r2SCAN meta-GGA predicts that YIr2Al3 [P6/mmm, no. 191] has a computed band-gap energy (incl. SOC) of 0.00 eV. HSE06 hybrid DFT gives a random alloy of Ta0.5Nb1.5O5 [C2/c] a computed band-gap energy (incl. SOC) of 4.17 eV, a computed E_g (direct) of 4.39 eV and a computed E_g bowing factor of 0.49 eV. r2SCAN+rVV10 gives SrRhPdBi2 [P2_1/m, no. 11] a computed band-gap energy (incl. SOC) of 0.00 eV. r2SCAN meta-GGA gives FeNi14Ir [Amm2, no. 38] a computed band-gap energy (incl. SOC) of 0.00 eV.